{"compound": "NaCl-type AgF", "system": "(311) slab, top layer half a plane of Ag, then F", "method": "r²SCAN", "scalar surface stress ½ Tr f (positive if tensile) [N/m]": 0.3}
{"compound": "double perovskite Sr2LuIrO6", "system": "(010) slab, top layer O, then O and Sr", "method": "r²SCAN", "scalar surface stress ½ Tr f (positive if tensile) [N/m]": -0.3}
{"compound": "Cu7Ag", "space_group": "P4/mmm", "system": "(100) surface, ending in half a plane of Cu over Cu3Ag", "method": "r²SCAN", "scalar surface stress ½ Tr f (positive if tensile) [N/m]": 1.4}
{"compound": "BaMg2Bi2", "space_group": "#164", "system": "(0001) slab, top layer Mg, then Bi", "method": "r2SCAN+rVV10", "scalar surface stress ½ Tr f (positive if tensile) [N/m]": 0.3}
{"compound": "CaAuSb", "space_group": "P63/mmc", "system": "(10-11) surface, ending in half a plane of Ca over Au", "method": "r²SCAN", "scalar surface stress ½ Tr f (positive if tensile) [N/m]": 0.3}
{"compound": "CsSeCN", "space_group": "Pnma", "system": "(001) surface, ending in Se over Cs", "method": "r2SCAN+rVV10", "scalar surface stress ½ Tr f (positive if tensile) [N/m]": 0.0}
{"compound": "YMn2Ge2", "space_group": "#139", "system": "(001) slab, top layer half a plane of Y, then Ge and 2 Mn", "method": "r²SCAN", "scalar surface stress ½ Tr f (positive if tensile) [N/m]": 0.2}